[r²SCAN] VKO3 in Pbcm: volume of the unit cell (Z = 4) = 313.4 Å³
[r²SCAN] SnMgO2 in P21/m: volume of the unit cell = 128.8 Å³, number of atoms in the cell = 8
[PBE+D3] scheelite ZrGeO4: volume of the unit cell (Z = 4) = 253.7 Å³
[HSE06] AlZn2O2N in Cmc2_1: volume of the unit cell = 272.2 Å³, number of formula units Z = 4
[PBEsol] Y2AsTe in C2/m: volume of the unit cell = 207.4 Å³, number of atoms in the cell = 8, volume per atom = 25.93 Å³
[MACE-MPA-0 (machine-learned potential)] Al3PtLa2 in R-3m: volume of the unit cell (hexagonal axes) = 385.2 Å³, number of formula units Z = 3, volume per atom = 21.40 Å³
[r²SCAN] CuSrSb in P6_3/mmc: volume of the unit cell = 157.0 Å³, number of formula units Z = 2
[r²SCAN] NbTi5 in P6/mmm: volume of the unit cell (6 atoms) = 103.6 Å³
[PBEsol] WCu4 in R-3m: volume of the unit cell (hexagonal axes) = 188.2 Å³, number of atoms in the cell = 15, volume per atom = 12.55 Å³
[rev-vdW-DF2] antifluorite Li2S in Fm-3m: volume of the unit cell (Z = 4) = 183.1 Å³, volume per atom = 15.26 Å³
[HSE06] MgGe5 in P-62m: volume of the unit cell = 112.8 Å³, number of formula units Z = 1, volume per atom = 18.80 Å³
[r2SCAN+rVV10] C10H8Cl2MnN2 in Pban: volume of the unit cell = 499.6 Å³, number of atoms in the cell = 46